Computed values

rock-salt lanthanum monotelluride (Fm3̄m, cubic) by GGA-PBEsol => conventional cell volume 260.8 Å³, number of formula units Z 4
Co₃Fe (Pm3̄m, cubic) by SevenNet-0 (machine-learned potential) => volume of the unit cell 44.79 Å³, number of atoms in the cell 4
Zn₂P₂Se₆ (zinc phosphorus triselenide) (C2/m, monoclinic) by vdW-DF3-opt2 => conventional cell volume 457.4 Å³, number of formula units Z 2, volume per atom 22.87 Å³
MgCd₃Te₄ (R3m, rhombohedral) by MS1 => cell volume (hexagonal axes) 836.7 Å³, number of formula units Z 3
C49 hafnium digermanide by r²SCAN => volume of the conventional unit cell (12 atoms) 212.6 Å³
B₂NP (P3m1, trigonal) by RPBE => volume of the unit cell (4 atoms) 36.00 Å³, volume per atom 8.999 Å³
RbKCu₂C₄ (P4̄m2, tetragonal) by GGA-PBEsol => volume of the unit cell (8 atoms) 185.2 Å³
RbKHfTaON₃ (R3m, rhombohedral) by r²SCAN => cell volume V (hexagonal axes) 348.2 Å³, number of formula units Z 3
Cu₂In₂TeS₃ (C2, monoclinic) by GGA-PBEsol => cell volume 362.4 Å³, number of atoms in the cell 16
ZnSbI (P2₁/m, monoclinic) by rev-vdW-DF2 => unit cell volume (6 atoms) 205.8 Å³
TaSnSe₄ (P2/m, monoclinic) by r²SCAN+D3(BJ) => unit cell volume (Z = 1) 150.2 Å³
Co₄Al₃SiGe₄ (I4̄2m, tetragonal) by GGA-PBEsol => unit-cell volume 340.9 Å³, number of atoms in the cell 24
MgSnSTe (Amm2, orthorhombic) by r²SCAN => cell volume 213.7 Å³, number of atoms in the cell 8, volume per atom 26.71 Å³
Ti₂NiRhSb₂ (R3m, rhombohedral) by r²SCAN => cell volume V (hexagonal axes, 18 atoms) 326.9 Å³
Ag₆S₂F (C2/m, monoclinic) by r²SCAN => volume of the conventional unit cell 307.6 Å³, number of atoms in the cell 18
Na₂AuSn (F4̄3m, cubic) by LDA => unit cell volume 319.1 Å³, number of atoms in the cell 16
NaLa2TaS4O2 (P1) by MACE-MPA-0+D3(BJ) (machine-learned potential) (remark: doubtful) => cell volume V (10 atoms) 206.1 Å³, volume per atom 20.61 Å³
BaZrV₂O₈ (P3̄m1, trigonal) by GGA-PBEsol => cell volume 198.0 Å³, number of atoms in the cell 12
fluorite-type platinum dialuminide (Fm3̄m, cubic) by optB88-vdW => volume of the unit cell (Z = 4) 209.7 Å³
AgGe2SiP4 (Fmm2) by SevenNet-0 (machine-learned potential) (remark: doubtful: it relaxed to a cell whose proportions differ from the given one's by over 8%) => unit-cell volume 680.8 Å³, number of formula units Z 4, volume per atom 21.28 Å³
Co₃Ag₂B₂ (Pbam, orthorhombic) by GGA-PBE => unit cell volume 151.3 Å³, number of atoms in the cell 14, volume per atom 10.81 Å³
In4As3P (P-43m) by r²SCAN+rVV10 => volume of the unit cell 219.6 Å³, number of formula units Z 1
Cu2SnTe3 (Cm) by r²SCAN => unit cell volume 344.5 Å³, number of atoms in the cell 12, volume per atom 28.71 Å³
Zr5Al2C3 (R-3m) by r²SCAN => cell volume V (hexagonal axes, Z = 3) 497.0 Å³
BaAl2GeO6 (R-3) by GGA-PBEsol => unit cell volume (hexagonal axes, Z = 3) 392.6 Å³
1T-nickel ditelluride by LDA => cell volume (Z = 1) 64.28 Å³, volume per atom 21.43 Å³
SnGe₅Si₁₀ (P1, triclinic) by PET-OMat-S (machine-learned potential) => unit cell volume 354.8 Å³, number of formula units Z 1
Ba₂MoN₂ (P6̄, hexagonal) by r²SCAN => conventional cell volume 810.9 Å³, number of atoms in the cell 30
In₂Al₄P₃As₃ (P3m1, trigonal) by r²SCAN => cell volume 280.8 Å³, number of formula units Z 1, volume per atom 23.40 Å³
Mg₂ZrTiO₆ (Fm3̄m, cubic) by rigid-ion Morse (force field) => volume of the unit cell (40 atoms) 498.5 Å³
CsTi3Bi5 (P6/mmm) by BLYP => unit cell volume 320.4 Å³, number of atoms in the cell 9
Hf₂N₂O (I4/mmm, tetragonal) by GGA-PBEsol => volume of the conventional unit cell (10 atoms) 170.1 Å³